Ti<sub>3</sub>Ni<sub>4</sub>Si<sub>4</sub> in No. 71; r²SCAN; elastic tensor component C<sub>44</sub>: 103 GPa; elastic tensor component C<sub>55</sub>: 109 GPa; elastic tensor component C<sub>66</sub>: 130 GPa
SrPd<sub>3</sub>Be<sub>2</sub> in No. 191; r²SCAN; free-carrier plasma energy without interband screening: 5.35 eV; minimum unscreened ħω_p over polarizations: 3.82 eV; first (lowest) plasmon energy: 12.27 eV; negative of the ratio of the real to the imaginary part of the permittivity at 633 nm: 0.35; solar absorptance of an opaque sample: 36 %; T<sub>vis</sub> of a 10 nm film: 25 %
barite-type BaBeF<sub>4</sub>; r²SCAN (remark: without LO-TO splitting); highest optical phonon frequency at Γ: 941 1/cm
ScIn2Al2As5 in R3m; GGA-PBEsol (remark: doubtful); m<sub>e</sub>*: 2.91 m₀
Sn5Te7 in C2/m; r²SCAN+rVV10; D(E<sub>F</sub>): 0.36 per eV per atom
Na2NpO2Cl4 in C2/m; r²SCAN; b-axis electron effective mass: 2.5 m₀; electron effective mass along a direction 18° from [101]: 36 m₀
hexagonal CrSi<sub>2</sub>; r²SCAN; mean linear expansion coefficient α at 1000 K: 9.1 ppm/K; mean linear expansion coefficient α at 1300 K: 9.2 ppm/K
CsTlIrF<sub>6</sub> in No. 149; r²SCAN; convex hull distance ΔE<sub>hull</sub>: 59 meV atom⁻¹; cohesive energy (E<sub>coh</sub>): 3.80 eV atom⁻¹; ρ<sub>calc</sub>: 5.17 g/cc; SOC-corrected formation energy: -2.121 eV atom⁻¹